DFT results

SrCu5Ga7 (Imm2) by DFT-r2SCAN => electronic DOS at the Fermi energy 0.27 per eV per atom
(100)-oriented Cs2VF4 surface (No. 139), thickness t = 8.5 Å by DFT-PBEsol (remark: not the ground state) => specific surface energy 0.37 J/m2
Zr2Ga3 (Fdd2) by DFT-r2SCAN => average second-order on-site IFC of Zr atoms 154 N/m, average second-order on-site IFC of Ga atoms 117 N/m
MgGaAl4 (Cmmm) by DFT-r2SCAN => wavelength of the reflectance dip 700 nm, reflectivity at the dip wavelength 81 %
Hf2Fe3Ir (No. 166) by DFT-r2SCAN => hafnium site moment -0.38 Bohr magnetons, iron site moment 2.68 Bohr magnetons, iridium site moment 0.41 Bohr magnetons
Ca2Ir3O8 (No. 12) by DFT-r2SCAN => elastic constant C44 43.9 GPa, elastic constant C55 45.3 GPa, elastic constant C66 23.2 GPa, elastic constant C15 -5.8 GPa, elastic constant C25 -4.7 GPa, elastic constant C35 -12.4 GPa
CsCr2SnO8 (No. 12) by r²SCAN+U => theoretical band-gap energy (incl. SOC) 0.00 eV
Mg3TeSe2 (No. 9), native Te interstitial (Te_i), in the growth regime where the defect forms most readily by r²SCAN+rVV10 with HSE06 band edges => formation energy E_f of the defect with charge +3 for a Fermi level at the top of the valence band 0.68 eV, formation energy E_f of the defect with charge +2 for a Fermi level at the top of the valence band 0.25 eV, formation energy E_f of the defect with charge +1 for a Fermi level at the top of the valence band 1.39 eV, formation energy E_f of the defect with charge 0 for a Fermi level at the top of the valence band 2.28 eV, formation energy E_f of the defect with charge -1 for a Fermi level at the top of the valence band 5.33 eV
LaIrGe2 (No. 63) by DFT-r2SCAN => EFG Vzz (La) 4.11 ×10²¹ V/m², electric field gradient asymmetry η at the lanthanum nucleus 0.26, absolute value of the nuclear quadrupole coupling constant of lanthanum 20.5 MHz, frequency of the uppermost La NQR line 4.35 MHz
LaYRhNi (Amm2) by OFR2 => average DOS within approximately ±0.2 eV of the Fermi level 0.639 states/eV per atom, Fermi velocity averaged over the Fermi surface 4.014 10⁵ m/s
BaSr2CaCu (No. 123) by DFT-r2SCAN => elastic constant C11 29.9 GPa, elastic constant C12 11.0 GPa, elastic constant C13 11.1 GPa, elastic constant C33 29.2 GPa, elastic constant C44 10.5 GPa, elastic constant C66 9.1 GPa
AgScP2O7 (P21/c) by DFT-r2SCAN => cv at 298 K 0.559 J/(g K)
LiCu3W4O16 (No. 1) by DFT-r2SCAN => average volume per atom 11.1 Å³ per atom
YPd2Ga (No. 62) by DFT-r2SCAN => colour parameter L* 77, a* value 2, b* coordinate in CIELAB colour space 2, CIELAB chroma C* 3
Nb2MoCrN4 (No. 12), neutral Cr-on-Nb antisite defect (Cr_Nb), 32-atom supercell, referenced to the pure elements by DFT-PBEsol => energy of formation 1.47 eV
Ca3BiN (110) [Pm-3m] grown on BN (110) [F-43m] by r²SCAN+rVV10 => ideal work of separation (W_sep) 0.61 J/m2, shortest distance across the interface 2.58 Å, interface dipole potential -1.39 eV
BaTiV2O8 (C2/m) by r²SCAN shifted to the HSE06 gap => refractive index for 589 nm light polarised at an angle of 16° to the a-axis 2.09, index of refraction along b at a wavelength of 589 nm 2.11, n(589 nm) at 20° from c 2.13
V2O3F (Imma) by r²SCAN+U => net magnetic moment μ 0.50 μB/atom
ilmenite NaBiO3, conduction-band electrons by HSE06 with spin–orbit coupling => Seebeck coefficient S at T = 900 K and doping concentration 1e+18 cm⁻³ -521 μV/K, Seebeck coefficient S at T = 900 K and doping concentration 1e+19 cm⁻³ -325 μV/K, Seebeck coefficient S at T = 900 K and doping concentration 1e+20 cm⁻³ -147 μV/K
La3Au4Sn2 (No. 12) by DFT-r2SCAN => mean atoms-in-molecules (AIM) charge on La 1.62 e, mean atoms-in-molecules (AIM) charge on Au -1.04 e, mean atoms-in-molecules (AIM) charge on Sn -0.35 e
YTiSi (No. 129) by DFT-r2SCAN => ΔHf -0.74 eV per atom
Mg6Rh (Cmcm) by DFT-r2SCAN => mean atoms-in-molecules (AIM) basin volume for Mg 11.0 Å^3, mean atoms-in-molecules (AIM) basin volume for Rh 64.1 Å^3
Ba3Al2(PO4)4 (P-1) by DFT-r2SCAN => valence-band separation Ev1 − Ev2 0.00 eV
ScRuP (Pnma) by DFT-r2SCAN => absolute value of the nuclear quadrupole coupling constant of ruthenium 65.3 MHz, frequency of the uppermost Ru NQR line 19.3 MHz, EFG Vzz (P) 1.21 ×10²¹ V/m², electric field gradient asymmetry η at the phosphorus nucleus 0.18